DFT results

## FeNi<sub>6</sub>Cu intermetallic [P4/mmm, no. 123]
r2SCAN results
worst-axis ρ<sub>0λ</sub>: 8.76 ×10⁻¹⁶ Ω m²
current spin polarisation P: 62 %

## MgAu2Zn4 [P42/mnm]
r2SCAN results
worst-axis ρ<sub>0λ</sub>: 13.9 ×10⁻¹⁶ Ω m²

## TaNbMo [I4mm]
r2SCAN results
worst-axis ρ<sub>0λ</sub>: 11.0 ×10⁻¹⁶ Ω m²

## Zr<sub>6</sub>In<sub>2</sub>Al intermetallic [P-62m, no. 189]
r2SCAN results
worst-axis ρ<sub>0λ</sub>: 48.2 ×10⁻¹⁶ Ω m²

## monoclinic La2Ni4CuB4 [No. 12]
r2SCAN results
worst-axis ρ<sub>0λ</sub>: 34.5 ×10⁻¹⁶ Ω m²

## Ag1 Ge2 P4 Si1 [Fmm2, no. 42]
r2SCAN results
worst-axis ρ<sub>0λ</sub>: 133 ×10⁻¹⁶ Ω m²

## strontium cobalt antimonide SrCo<sub>2</sub>Sb<sub>2</sub> [I4/mmm, no. 139]
r2SCAN results
worst-axis ρ<sub>0λ</sub>: 19.2 ×10⁻¹⁶ Ω m²
current spin polarisation P: 53 %

## YPdAl intermetallic [Pbcm, no. 57]
r2SCAN results
worst-axis ρ<sub>0λ</sub>: 21.2 ×10⁻¹⁶ Ω m²

## Fe<sub>5</sub>Pt<sub>4</sub> intermetallic [I4/mmm, no. 139]
r2SCAN results
worst-axis ρ<sub>0λ</sub>: 14.6 ×10⁻¹⁶ Ω m²
current spin polarisation P: 70 %

## yttrium iron boride YFe<sub>5</sub>B<sub>2</sub> [Immm, no. 71]
r2SCAN results
worst-axis ρ<sub>0λ</sub>: 16.1 ×10⁻¹⁶ Ω m²
current spin polarisation P: 34 %

## vanadium platinum germanide V<sub>2</sub>PtGe [P4/mmm, no. 123]
r2SCAN results
worst-axis ρ<sub>0λ</sub>: 22.4 ×10⁻¹⁶ Ω m²

## lithium praseodymium germanide LiPrGe<sub>2</sub> [Pnma, no. 62]
r2SCAN results
worst-axis ρ<sub>0λ</sub>: 55.5 ×10⁻¹⁶ Ω m²

## Nb2GaB [P63/mmc]
r2SCAN results
worst-axis ρ<sub>0λ</sub>: 27.0 ×10⁻¹⁶ Ω m²

## Ca<sub>3</sub>PtAl<sub>3</sub> intermetallic [C2/m, no. 12]
r2SCAN results
worst-axis ρ<sub>0λ</sub>: 41.0 ×10⁻¹⁶ Ω m²

## yttrium nickel sulfide Y<sub>6</sub>NiS<sub>4</sub> [Cmcm, no. 63]
r2SCAN results
worst-axis ρ<sub>0λ</sub>: 47.0 ×10⁻¹⁶ Ω m²
current spin polarisation P: 2 %

## yttrium aluminum sulfide Y<sub>6</sub>AlS<sub>4</sub> [Cmcm, no. 63]
r2SCAN results
worst-axis ρ<sub>0λ</sub>: 49.5 ×10⁻¹⁶ Ω m²

## YNi2Al3 [Cmcm]
r2SCAN results
worst-axis ρ<sub>0λ</sub>: 22.7 ×10⁻¹⁶ Ω m²

## Sc<sub>5</sub>Ir<sub>6</sub>Ga intermetallic [Immm, no. 71]
r2SCAN results
worst-axis ρ<sub>0λ</sub>: 68.0 ×10⁻¹⁶ Ω m²

## Ta<sub>2</sub>RhGa<sub>3</sub> intermetallic [P6<sub>3</sub>/mmc, no. 194]
r2SCAN results
worst-axis ρ<sub>0λ</sub>: 22.7 ×10⁻¹⁶ Ω m²

## La<sub>2</sub>NiPd intermetallic [Amm2, no. 38]
r2SCAN results
worst-axis ρ<sub>0λ</sub>: 17.5 ×10⁻¹⁶ Ω m²

## La<sub>4</sub>Cu<sub>2</sub>Ag<sub>5</sub> intermetallic [P2/m, no. 10]
r2SCAN results
worst-axis ρ<sub>0λ</sub>: 20.2 ×10⁻¹⁶ Ω m²

## Ca4PdAgAu2 [R-3m]
r2SCAN results
worst-axis ρ<sub>0λ</sub>: 11.8 ×10⁻¹⁶ Ω m²

## calcium iridium silicide CaIr<sub>4</sub>Si<sub>3</sub> [P4/mmm, no. 123]
r2SCAN results
worst-axis ρ<sub>0λ</sub>: 14.5 ×10⁻¹⁶ Ω m²

## BaLaGa<sub>4</sub> intermetallic [Immm, no. 71]
r2SCAN results
worst-axis ρ<sub>0λ</sub>: 52.3 ×10⁻¹⁶ Ω m²

## Ta2NbW [P4/mmm]
r2SCAN results
worst-axis ρ<sub>0λ</sub>: 5.20 ×10⁻¹⁶ Ω m²

## Co<sub>2</sub>NiGa<sub>2</sub> intermetallic [Cmcm, no. 63]
r2SCAN results
worst-axis ρ<sub>0λ</sub>: 14.3 ×10⁻¹⁶ Ω m²
current spin polarisation P: 65 %

## Sr<sub>2</sub>PtZn intermetallic [Amm2, no. 38]
r2SCAN results
worst-axis ρ<sub>0λ</sub>: 29.2 ×10⁻¹⁶ Ω m²

## Gd<sub>5</sub>Ga<sub>3</sub> intermetallic [P4/ncc, no. 130]
r2SCAN results
worst-axis ρ<sub>0λ</sub>: 137 ×10⁻¹⁶ Ω m²

## Ti<sub>3</sub>Zn<sub>4</sub>Al<sub>2</sub> intermetallic [C2/m, no. 12]
r2SCAN results
worst-axis ρ<sub>0λ</sub>: 28.2 ×10⁻¹⁶ Ω m²

## Mg<sub>7</sub>Rh<sub>2</sub>Sn<sub>2</sub> intermetallic [Immm, no. 71]
r2SCAN results
worst-axis ρ<sub>0λ</sub>: 19.9 ×10⁻¹⁶ Ω m²

## strontium yttrium selenide Sr<sub>5</sub>YSe<sub>6</sub> [C2/m, no. 12]
r2SCAN+rVV10 results
worst-axis ρ<sub>0λ</sub>: 47.9 ×10⁻¹⁶ Ω m²

## Sr<sub>4</sub>Mg<sub>3</sub>Pd<sub>2</sub> intermetallic [C2/m, no. 12]
r2SCAN results
worst-axis ρ<sub>0λ</sub>: 28.5 ×10⁻¹⁶ Ω m²